Calculated properties

| compound | symmetry | method | result |
|---|---|---|---|
| Ca$_{2}$Bi$_{4}$Sb | No. 139 | r2SCAN+rVV10 | free-carrier plasma energy without interband screening 6.42 eV; minimum Drude plasma frequency over polarization directions 5.28 eV; lowest plasmon frequency 12.97 eV; LSPR quality factor −ε′/ε″ (λ = 633 nm) 2.0; solar absorptance of an opaque sample 23 %; visible light transmittance of a 10 nm film 39 % |
| Hf3Si | Pm-3n | r2SCAN | free-carrier plasma energy without interband screening 4.33 eV; lowest plasmon frequency 17.03 eV; LSPR quality factor −ε′/ε″ (λ = 633 nm) 0.15; solar absorptance of an opaque sample 38 %; visible light transmittance of a 10 nm film 23 %; average interband ε₂ between 800 and 2500 nm 45 |
| Ta$_{2}$VSb | No. 40 | r2SCAN | free-carrier plasma energy without interband screening 2.17 eV; lowest plasmon frequency 20.49 eV; solar absorptance of an opaque sample 41 %; visible light transmittance of a 10 nm film 16 %; width of the hyperbolic frequency range 0.00 eV; average interband ε₂ between 800 and 2500 nm 44 |
| ZrTa$_{5}$C$_{6}$ | No. 12 | r2SCAN | free-carrier plasma energy without interband screening 6.86 eV; minimum Drude plasma frequency over polarization directions 6.56 eV; lowest plasmon frequency 23.37 eV; LSPR quality factor −ε′/ε″ (λ = 633 nm) 0.98; solar absorptance of an opaque sample 34 %; visible light transmittance of a 10 nm film 52 % |
| AuGaAl | No. 129 | r2SCAN | free-carrier plasma energy without interband screening 7.56 eV; minimum Drude plasma frequency over polarization directions 7.19 eV; lowest plasmon frequency 15.17 eV; LSPR quality factor −ε′/ε″ (λ = 633 nm) 0.57; solar absorptance of an opaque sample 29 %; visible light transmittance of a 10 nm film 35 % |
| La$_{8}$Al$_{2}$Ge | No. 12 | r2SCAN | free-carrier plasma energy without interband screening 2.18 eV; minimum Drude plasma frequency over polarization directions 1.81 eV; lowest plasmon frequency 11.59 eV; LSPR quality factor −ε′/ε″ (λ = 633 nm) 0.27; solar absorptance of an opaque sample 36 %; visible light transmittance of a 10 nm film 20 % |
| La$_{2}$InBi$_{5}$ | No. 65 | r2SCAN+rVV10 | free-carrier plasma energy without interband screening 4.68 eV; minimum Drude plasma frequency over polarization directions 4.27 eV; lowest plasmon frequency 12.95 eV; LSPR quality factor −ε′/ε″ (λ = 633 nm) 0.43; solar absorptance of an opaque sample 29 %; visible light transmittance of a 10 nm film 20 % |
| ZrCu2Zn10 | Fmmm | r2SCAN | free-carrier plasma energy without interband screening 5.16 eV; minimum Drude plasma frequency over polarization directions 4.55 eV; lowest plasmon frequency 13.10 eV; LSPR quality factor −ε′/ε″ (λ = 633 nm) 0.20; solar absorptance of an opaque sample 36 %; visible light transmittance of a 10 nm film 25 % |
| Mn$_{2}$Co$_{2}$RhPtAl$_{2}$ | No. 115 | r2SCAN | free-carrier plasma energy without interband screening 3.90 eV; lowest plasmon frequency 17.83 eV; solar absorptance of an opaque sample 50 %; visible light transmittance of a 10 nm film 23 %; width of the hyperbolic frequency range 0.00 eV; average interband ε₂ between 800 and 2500 nm 18 |
| Y6Mg23As | Fm-3m | r2SCAN | free-carrier plasma energy without interband screening 2.57 eV; lowest plasmon frequency 11.44 eV; LSPR quality factor −ε′/ε″ (λ = 633 nm) 0.47; solar absorptance of an opaque sample 31 %; visible light transmittance of a 10 nm film 21 %; average interband ε₂ between 800 and 2500 nm 57 |
| Y$_{6}$GaSe$_{3}$S$_{2}$ | No. 12 | r2SCAN | free-carrier plasma energy without interband screening 4.13 eV; minimum Drude plasma frequency over polarization directions 3.61 eV; lowest plasmon frequency 16.78 eV; LSPR quality factor −ε′/ε″ (λ = 633 nm) 0.00; solar absorptance of an opaque sample 55 %; visible light transmittance of a 10 nm film 55 % |
| Y$_{2}$AuZn$_{3}$Ga$_{4}$ | No. 115 | r2SCAN | free-carrier plasma energy without interband screening 4.98 eV; minimum Drude plasma frequency over polarization directions 4.65 eV; lowest plasmon frequency 13.72 eV; LSPR quality factor −ε′/ε″ (λ = 633 nm) 0.14; solar absorptance of an opaque sample 39 %; visible light transmittance of a 10 nm film 20 % |